DFT (r2SCAN) run on ZnAlCrSe4 (Imma) finished: cell volume V (28 atoms) = 589.1 Å³
BEEF-vdW run on WSn3S5Se3 (Pm) (remark: doubtful: it relaxed to a cell whose proportions differ from the given one's by over 8%) finished: unit-cell volume (Z = 1) = 316.9 Å³
DFT-PBEsol run on In6AlGaSb8 (Amm2) finished: unit cell volume = 1060 Å³, number of formula units Z = 2
DFT (r2SCAN) run on PtSe (P63/mmc) finished: unit cell volume = 74.93 Å³, number of atoms in the cell = 4
DFT (r2SCAN) run on orthorhombic CoTe2 finished: cell volume V (Z = 2) = 134.2 Å³
PET-OMat-S (machine-learned potential) run on TaHfMo2P4 (Amm2) finished: volume of the unit cell (16 atoms) = 250.8 Å³
PET-OMat-S (machine-learned potential) run on NiRh4Al5 (P4/m) finished: volume of the unit cell = 132.6 Å³, number of formula units Z = 1, volume per atom = 13.26 Å³
DFT (r2SCAN) run on MnSc2UHfN5 (Cm) finished: conventional cell volume (Z = 2) = 241.2 Å³
r²SCAN+rVV10 run on LiAuSn (P63/mmc) finished: cell volume (Z = 2) = 114.4 Å³
PET-MAD-S 1.6+D3(BJ) (machine-learned potential) run on Rb4AgH5 (R-3m) finished: unit-cell volume (hexagonal axes, Z = 3) = 626.4 Å³, volume per atom = 20.88 Å³
DFT-PBEsol run on ScYAl2N4 (P2/m) finished: cell volume V (8 atoms) = 84.32 Å³, volume per atom = 10.54 Å³
DFT-PBEsol run on CuSn2 (Pnma) finished: unit cell volume = 250.6 Å³, number of atoms in the cell = 12
DFT (r2SCAN) run on MgHgS2 (P-4m2) finished: conventional cell volume = 97.00 Å³, number of formula units Z = 1, volume per atom = 24.25 Å³
DFT-PBEsol run on Na3InCl6 (R-3) finished: unit-cell volume (hexagonal axes) = 750.6 Å³, number of formula units Z = 3
DFT-PBEsol run on GdYO4 (Cm) finished: cell volume = 154.6 Å³, number of atoms in the cell = 12, volume per atom = 12.88 Å³
DFT (r2SCAN) run on In5AlN6 (P31m) finished: unit cell volume = 175.0 Å³, number of atoms in the cell = 12
MS2 run on SrBaHf2O6 (P4/mmm) finished: unit cell volume = 140.7 Å³, number of atoms in the cell = 10
optB86b-vdW run on La2AgPb (Fm-3m) finished: unit-cell volume = 470.8 Å³, number of formula units Z = 4
PET-OMat-S (machine-learned potential) run on Zn3Cd (I4/mmm) finished: conventional cell volume = 137.7 Å³, number of formula units Z = 2, volume per atom = 17.21 Å³
PET-OMAD-S (machine-learned potential) run on Li2VNbO6 (R3) finished: unit cell volume (hexagonal axes, Z = 3) = 297.9 Å³
r²SCAN+rVV10 run on InSbSe (Pnma) finished: unit cell volume = 354.0 Å³, number of atoms in the cell = 12
DFT-PBEsol run on HfGeSi4N8 (Pm) finished: cell volume V = 164.6 Å³, number of atoms in the cell = 14
PBEsol+U run on rutile VO2 finished: conventional cell volume (Z = 2) = 59.00 Å³, volume per atom = 9.833 Å³
r²SCAN+D4 run on MgAl2O4 spinel finished: cell volume V = 524.2 Å³, number of atoms in the cell = 56